Computed values

[r2SCAN+U] monoclinic NiGa2O4 (Cm, monoclinic): shortest Ga–O bond length = 1.85 Å, shortest Ni–O bond length = 1.96 Å
[r²SCAN] orthorhombic Zr5Ru6Zn (Immm, orthorhombic): orbital-resolved DOS at EF for Zr 4d (eV⁻¹ per Zr atom) = 0.26, orbital-resolved DOS at EF for Ru 4d (eV⁻¹ per Ru atom) = 0.30, orbital-resolved DOS at EF for Zn 3d (eV⁻¹ per Zn atom) = 0.013
[r²SCAN] tetragonal La3Co2(CN)2N (I4/mmm, tetragonal): interband contribution to ε2 at 0.5 eV = 8.9, interband contribution to ε2 at 0.75 eV = 8.5, interband contribution to ε2 at 1 eV = 8.7, interband contribution to ε2 at 1.25 eV = 8.7, interband contribution to ε2 at 1.5 eV = 6.1, interband contribution to ε2 at 2 eV = 11
[r2SCAN with HSE06 band edges] monoclinic DyMoO4Cl (C2/m, monoclinic), vacancy on the O sublattice (V_O), Wyckoff site 4i, x = 0.46, y = 0, z = 0.2 (remark: further charges may be stable): number of unpaired electrons per defect of charge +2 = 0.00, number of unpaired electrons per defect of charge +1 = 1, number of unpaired electrons per defect of charge 0 = 0.00
[HSE06] orthorhombic CsCuMgS2 (Cmme, orthorhombic): atomic volume = 26.6 A^3/atom
[r²SCAN] tetragonal LaMg6Si2 (P4/mmm, tetragonal) (remark: metallic, and in good metals electrons carry most of the heat): bulk-to-shear modulus ratio = 1.42, compressional wave velocity = 6.05 km/s, shear sound velocity = 3.65 km/s, vm = 4.03 km/s, Debye temperature TD = 428 K, κL,min = 0.95 W m⁻¹ K⁻¹
[PET-OMAD-S+D3(BJ) (machine-learned potential)] SrCaBi4O8 (Cm), +2.4% biaxial strain in the (100) plane, other dimensions held: lowest Γ-point phonon frequency excluding acoustic modes (imaginary reported as negative) = 30.31 1/cm
[r²SCAN] monoclinic CaAl2GeO6 (C2/c, monoclinic): formation energy relative to the convex hull = 84 meV per atom, cohesive energy = 5.89 eV per atom, D_calc = 3.57 g/cm³
[HSE06] Au4In2Sb (P21/m), neutral Au vacancy (10-fold site), 28-atom cell, from the pure elements (remark: doubtful: it includes the strain energy of another functional's geometry): formation enthalpy = 0.54 eV
[r²SCAN] hexagonal Na3Ca3GaP4 (P6_3mc, hexagonal) (remark: signs depend on the cell's orientation): nonlinear optical coefficient d33 = 24.1 pm/V, nonlinear optical coefficient d31 = -14.8 pm/V
[r2SCAN+SOC] Ba2N2Br (C2/c) (remark: doubtful: it includes the strain energy of another functional's geometry): formation energy from the elements = -1.37 eV per atom
[r²SCAN] mullite-type Al5O6(BO3), calculated at 300 K: κL along a in a single 100 nm grain = 7.5 W m⁻¹ K⁻¹, b-axis κph within one 100 nm crystallite = 3.7 W m⁻¹ K⁻¹, intragranular κ_lat along the c axis (grain size 100 nm) = 5.5 W m⁻¹ K⁻¹
[r2SCAN+rVV10] La5CoBi2 (Pbam): reflectivity (450 nm) = 43 %, reflectivity (550 nm) = 43 %, reflectivity (633 nm) = 44 %, reflectivity (650 nm) = 44 %
[r²SCAN] CsPtTeO6 (P312): d ln M/d ln V = 0.02, bulk modulus = 45.7 GPa
[r2SCAN+D3] rocksalt LaN: lattice parameter along the a axis = 5.287 Å [observed: a = 5.28 Å (rock-salt)]
[r2SCAN+rVV10] monoclinic Y2Br2Cl (C2/m, monoclinic): average QTAIM atomic volume of Y = 22.5 Å3, average QTAIM atomic volume of Br = 33.2 Å3, average QTAIM atomic volume of Cl = 26.6 Å3
[r2SCAN+SOC] monoclinic Ag2Cr2AsS6 (C2/m, monoclinic): Cr orbital moment for magnetization along the b axis = -0.022 μB
[GGA-PBEsol] CsRbNaAlH6 (F-43m): total (electronic + ionic) dielectric constant = 8.7
[r²SCAN] tetragonal Mn5Ir3 (P-4m2, tetragonal): formation energy from the elements = -0.40 eV per atom
[r2SCAN+rVV10 with HSE06 band edges] cubic Rb2SnCl6(110) contacted by fcc Co(110), coincidence cell 3 (remark: this method failed a lab check: a barrier's change between two metals on one substrate): barrier height ΦBn = 0.0177 eV, barrier height ΦBp = 3.76 eV
[r2SCAN+SOC] monoclinic CoSi3P3 (P2_1, monoclinic) (remark: The undoped crystal's own electrons and holes change the coefficient by 10 μV/K or more up to 10¹⁸ per cm³ at 900 K, and the second set's often at heavier doping and lower temperature too. Those values hang on the gap, and on giving electrons and holes the same relaxation time. r2SCAN usually makes a gap too narrow): 900 K conductivity-to-relaxation-time ratio (undoped) = 0.0023 ×10¹⁸ per Ω m s
[GGA-PBEsol] tetragonal Ta5Pd2 (I4/mmm, tetragonal), +2.4% isotropic strain within the (001) plane: lowest Γ-point phonon frequency excluding acoustic modes (imaginary reported as negative) = 65.80 1/cm
[HSE06+D3(BJ)] monoclinic ZrTeS4 (P2/m, monoclinic) (remark: doubtful): electron effective mass = 0.44 m_0
[r²SCAN] trigonal AgCrNpO6 (P-31c, trigonal): electronic density of states N(EF) with SO coupling = 0.29 per eV per atom
[r²SCAN] Ta4MoAs4 (I4/m): shortest Ta–As bond length = 2.62 Å, shortest Mo–As bond length = 2.81 Å
[MACE-MPA-0+D3(BJ) (machine-learned potential)] orthorhombic Y2ScInN4 (Pmm2, orthorhombic), uniaxial strain ε = -2.4% along [001]: atomic volume = 13.0 A^3/atom
[r2SCAN+rVV10 with HSE06 band edges] cubic KBr(110) grown on monoclinic V2O5(001): valence-band offset (KBr minus V2O5) = 2.10 eV, conduction-band offset (KBr minus V2O5) = 4.78 eV
[r²SCAN] rhombohedral SrY3(BO3)4 (R32, rhombohedral): magnetization = 0.045 T, spin polarization at EF = -100 %
[GGA-PBEsol] Fe3PdP (Pm-3m): lowest Γ-point phonon frequency excluding acoustic modes (imaginary reported as negative) = -127.5 1/cm
[WC] monoclinic Li2ZnSiS2Te2 (C2, monoclinic): calculated minimum direct band gap = 1.791 eV
[RPBE] tetragonal SrSmTl2(111) (P4/mmm, tetragonal): ΔE_ads of undissociated N2 at the RPBE level = -0.25 eV
[r²SCAN] orthorhombic InAl2PAs2 (Imm2, orthorhombic), at a pressure of 2 GPa: lowest Γ-point phonon frequency excluding acoustic modes (imaginary reported as negative) = 79.07 1/cm, κl,avg (300 K) = 28.98 W m⁻¹ K⁻¹, directionally averaged lattice thermal conductivity at 300 K without isotope scattering = 29.04 W m⁻¹ K⁻¹